According to r2SCAN, Sc4S4TeSe (Imm2) has a cell volume V (20 atoms) of 638.9 Å³ and a volume per atom of 31.95 Å³. According to r2SCAN+U, the lanthanum bismuth oxide La3Bi5O12 (No. 2) has a cell volume V (40 atoms) of 722.8 Å³. At the r2SCAN level, B11 AuTi shows a cell volume V of 67.44 Å³ and a number of atoms in the cell of 4. According to PET-MAD-S 1.6 (machine-learned potential), Ga5N3Se3 (No. 25) has a cell volume V of 179.0 Å³ and a number of formula units Z of 1. According to BLYP, BaSrHf2O6 (Imm2) has a cell volume V of 297.0 Å³, a number of formula units Z of 2 and a volume per atom of 14.85 Å³. According to r2SCAN+rVV10, Ga2Ge4O11 (No. 2) has a cell volume V (Z = 1) of 239.0 Å³. At the PBE level, Ge3Mn6NdSi3 (No. 156) shows a cell volume V (13 atoms) of 183.1 Å³ and a volume per atom of 14.09 Å³. At the PBEsol level, GaIn3N3Sb (No. 25) shows a cell volume V of 140.4 Å³ and a number of formula units Z of 1.